Simulation summary

[r2SCAN meta-GGA] Sc8CoCu2 (space group C2/m): magnetic moment on the cobalt atom = 1.14 μB
[r²SCAN+U+rVV10] PaVCl6 (space group C2/m, No. 12): magnetic moment on the protactinium atom = 0.96 μB, magnetic moment on the vanadium atom = 2.45 μB
[r²SCAN+rVV10] Tl2PbPuCl8 (space group P2/m, No. 10): magnetic moment on the plutonium atom = 3.86 μB
[r2SCAN meta-GGA] V12CrGa3 (space group Pmmm): magnetic moment on the chromium atom = -1.74 μB
[r²SCAN+U] KCoTeO6 (space group P312, No. 149): magnetic moment on the cobalt atom = 1.60 μB, magnetic moment on the oxygen atom = 0.04 μB
[r²SCAN+U] MnFe7(PO4)8 (space group Pm, No. 6): magnetic moment on the manganese atom = -3.29 μB
[r2SCAN meta-GGA] La2Pu2O7 (space group Fd-3m, No. 227): magnetic moment on the plutonium atom = 3.57 μB
[r²SCAN+U] Bi2CuRhO6 (space group P2_1/c, No. 14): magnetic moment on the copper atom = 0.61 μB, magnetic moment on the rhodium atom = -0.30 μB
[r²SCAN+U+rVV10] Rb2Mn3Br8 (space group R-3m, No. 166): magnetic moment on the manganese atom = 4.57 μB
[r2SCAN meta-GGA] MgCrZn4 (space group F-43m, No. 216): magnetic moment on the magnesium atom = -0.03 μB, magnetic moment on the chromium atom = 3.86 μB
[r2SCAN meta-GGA] Fe4Rh (space group R-3m): magnetic moment on the rhodium atom = 0.99 μB
[r2SCAN meta-GGA] MnNi2Ga3 (space group P4/mmm, No. 123): magnetic moment on the manganese atom = 3.36 μB